formula  symmetry  theory  r2SCAN-calculated gap including spin-orbit effects [eV]  expt.
Na3Y3ZrS8 (sodium yttrium zirconium sulfide)  R-3m, rhombohedral  r²SCAN + SOC  2.20  -
LiTl2CuTe2 (lithium thallium copper telluride)  Ibam, orthorhombic  r²SCAN + SOC  0.57  -
C2SSeY4  P-6m2, hexagonal  r²SCAN + SOC  0.20  -
FrTl5Br6 (francium thallium bromide)  C2/m, monoclinic  r²SCAN + SOC  2.68  -
As2BaGeO8  C2/m, monoclinic  r²SCAN + SOC  3.86  -
Cs3SrSn2Cl9 (cesium strontium tin chloride)  P-3m1, trigonal  r²SCAN + SOC  2.44  -
strontium dithionate (SrS2O6)  R3, rhombohedral  r²SCAN + SOC  6.06  -
Mg2CdBr6 (magnesium cadmium bromide)  P-31m, trigonal  r²SCAN + SOC  4.04  -
Fr2Ga2As2O  C2/m  r²SCAN + SOC  1.14  -
C9H6BrClS  P21/c, monoclinic  r²SCAN + SOC  3.27  -
YAgBr4 (yttrium silver bromide)  C2/m, monoclinic  r²SCAN + SOC  2.36  -
PbAu2Cl8 (lead gold chloride)  I422, tetragonal  r²SCAN + SOC  1.39  -
tribarium diantimonide (Ba3Sb2)  R-3c, rhombohedral  r²SCAN + SOC  1.26  -
Bi2SnS4  C2/m  r²SCAN + SOC  0.16  Bi2SnS4 (hexagonal): band gap 0.54 eV
C4H5N  Pnma  r²SCAN + SOC  4.44  -
C16H15N3O6  P1, triclinic  r²SCAN + SOC  1.97  -
O25PTa9  I-4, tetragonal  r²SCAN + SOC  3.27  -
C6F6Na4O12Sn4  P-1, triclinic  r²SCAN + SOC  2.55  -
AsBa2MgP  Cmc21, orthorhombic  r²SCAN + SOC  1.10  -
Br3Cs3F  C2/m, monoclinic  r²SCAN + SOC  1.48  -
K-Sn compound KSn  I41/acd, tetragonal  r²SCAN + SOC  1.08  -
Cs2Hg3I8·H2O  Cm  r²SCAN + SOC  1.73  -
LiCaBiCl6 (lithium calcium bismuth chloride)  P-31c, trigonal  r²SCAN + SOC  3.34  -
IrP2S7Tl  C2, monoclinic  r²SCAN + SOC  1.58  -